Computed values

[Boltzmann equation in the hybrid HSE06] spinel Sn3N4: off-diagonal fraction κOD/κL at 300 K from phonon Boltzmann transport at the HSE06 level = 1.53 %, κL anisotropy (max/min) at 300 K from the HSE06 phonon BTE = 1.00, smallest principal value of the HSE06 BTE lattice thermal conductivity tensor at 300 K = 45.16 W/m·K, average phonon linewidth-to-frequency ratio at 300 K from the Boltzmann transport equation with HSE06 = 0.72 %, average lattice thermal conductivity at 300 K (HSE06) = 45.16 W/m·K
[r²SCAN] VRuIrZn in F-43m, No. 216: D(EF) = 0.14 per eV per atom
[r²SCAN] O3-type NaTiS2: net magnetization = 0.00 Bohr magnetons per atom
[r2SCAN+rVV10] YScIn in P63/mmc, No. 194: net magnetization = 0.28 Bohr magnetons per atom
[r²SCAN] Y2GaSn2 in C2/m, No. 12: unscreened free-electron (Drude) plasma energy = 2.36 eV, lowest bare plasma energy over all polarisations = 1.83 eV, energy of the lowest-lying plasmon = 13.89 eV, solar energy absorption of an opaque layer = 47 %, daylight transmittance of a 10 nm film = 23 %, energy width ΔE of the hyperbolic window = 0.00 eV
[HSE06] HgMg4Se2Te3 in R3m, No. 160: volume per atom = 31.1 Å³ per atom
[PBEsol] LiGdS2 in R-3m, No. 166: unit-cell edge length a = 3.907 Å, unit cell dimension c = 18.17 Å, crystallographic density Dx = 4.735 g/cm³, average nearest-neighbor distance = 2.710 Å, mean Gd–neighbor distance (6 nearest neighbors) = 2.731 Å
[r2SCAN shifted to the HSE06 gap] Na2TbScSe4 in P2/m: refractive index along c* at a wavelength of 589 nm = 2.45, refractive index n along [010] at λ = 589 nm = 2.70, refractive index for 589 nm light polarised parallel to the a-axis = 2.71
[an optimally tuned hybrid with spin-orbit coupling] CsMgAlF6 in Imma, No. 74: calculated band gap = 12.95 eV
[PBEsol] Sn4S3Te in Amm2, -0.8% biaxial strain in the (100) plane: energy difference ΔE with respect to the unstrained lattice = 1.078 meV atom⁻¹, average of the two in-plane principal stresses (tension taken as positive) = -0.758 GPa
[r²SCAN] LiAtO3 in P63, No. 173: ab-plane hole mass = 3.3 m_0, hole eff. mass (c direction) = 5.1 m_0
[r²SCAN] Fr2PbO3 in Cmcm, No. 63: mean Bader charge on francium atoms = 0.85 e, mean Bader charge on lead atoms = 1.91 e, mean Bader charge on oxygen atoms = -1.20 e
[r2SCAN+rVV10] Mg4In15Bi in P4/mmm, No. 123: crystallographic density Dx = 6.84 g/cm³, E_hull (compound itself excluded from the hull) = 41 meV atom⁻¹, cohesive energy of the solid = 2.51 eV/atom, D(EF) = 0.44 per eV per atom
[MS-PBEl] NiGe2 in Pnnm, No. 58: formation enthalpy = -0.18 eV/atom
[r2SCAN+rVV10] a-Si48H28C18N6 (density 1.951 g/cm³) (remark: a learned potential made the glass; the alloy has partly unmixed): pressure in the simulation cell = -2.2 GPa
[PBEsol] Cd5Zn3Se6Te2 in R3m, No. 160, neutral cadmium-on-tellurium antisite defect (next to 4 Cd), simulation box of 48 atoms (remark: doubtful: it relaxed to a cell whose proportions differ from the given one's by over 8%): calculated occupied-unoccupied gap = 0.000 eV
[r2SCAN+rVV10] KHIBr in Pm, No. 6: mean Bader charge on potassium atoms = 0.85 e, mean Bader charge on hydrogen atoms = 0.22 e, mean Bader charge on iodine atoms = -0.68 e, mean Bader charge on bromine atoms = -0.38 e
[r2SCAN+SOC] TaFeCoGa in F-43m, No. 216: mL(Fe) with spins along the c direction = 0.040 Bohr magnetons, mL(Co) with spins along the c direction = 0.067 Bohr magnetons, orbital moment μL of Co for spins parallel to the a axis = 0.058 Bohr magnetons
[r2SCAN+rVV10] Hg3BeTe4 in I-42m, at 300 K: frequency below which phonons contribute 50% of κL in 100 nm grains = 25 cm-1, frequency below which phonons contribute 90% of κL in 100 nm grains = 66 cm-1
[r2SCAN+U] BaMn2O(PO4)2 in C2, No. 5, T = 600 K: frequency below which phonons contribute 50% of κL in 100 nm grains = 61 cm-1, frequency below which phonons contribute 90% of κL in 100 nm grains = 198 cm-1
[HSE06] KNaNbOF5 in P4/nmm, No. 129, (100) face, t_film = 6.0 Å: surface electron affinity χ = 2.69 eV
[r2SCAN+U shifted to the HSE06 gap] Y2FeSbO7 in Imma, No. 74: long-wavelength limit of the optical refractive index n∞ = 2.01, high-frequency dielectric constant = 4.05, RI at 589 nm = 2.06, long-wavelength refractive-index anisotropy = 0.061, double refraction for 589 nm light = 0.077, Abbe value = 27
[r2SCAN+rVV10] C10H18O4 in P-1, No. 2: mh* at 2° from [110] = 2.5 m_0
[r2SCAN+rVV10] PmTaBr8 in P-1, No. 2: volume per atom = 30.9 Å³ per atom
[r²SCAN] YNi9In2 in P4/mbm: shear modulus μ = 69.0 GPa, E = 181 GPa, Poisson coefficient = 0.31, crystallographic density Dx = 8.75 g/cm³, inverse volume compressibility = 156 GPa, universal anisotropy factor AU = 0.11
[HSE06+D3(BJ)] Al4HfZrN4 in P2/m (remark: doubtful: differences from other cells or methods may come from unequal k-meshes, smearings or other settings): highest phonon frequency at q = 0 for the cell used in the calculation = 665.0 cm-1
[r2SCAN+rVV10] AuGeTe3 in C2/m, No. 12: interband part of Im ε(ω) at a photon energy of 3 eV = 8.8, interband part of Im ε(ω) at a photon energy of 5 eV = 9.0
[r2SCAN with HSE06 band edges] ZnSb2O4 in P42/mbc, Sn on Sb's site: unpaired electron count at charge +1 = 0.00, unpaired electron count at charge 0 = 1, unpaired electron count at charge -1 = 0.00
[HSE06+D3] Yb2Ti2O7 in Fd-3m, No. 227: elastic stiffness constant C33 = 396 GPa, elastic stiffness constant C44 = 113 GPa, elastic stiffness constant C66 = 113 GPa
[r2SCAN+U, scaled to measurement] spinel MgGa2O4 in Fd-3m: Mn²⁺ emission energy (r2SCAN+U) = 2.46 eV
[r²SCAN] Ba2In3Sn in Cm: L* = 78, a* value = 0.00, b* = -3, metric chroma C*ab = 3
[r2SCAN+rVV10] P63/mmc Nb2AlC(0001) on Pnma Sb2Se3(101) (remark: this method failed a lab check: work of separation): ideal work of separation (W_sep) = 3.07 J/m^2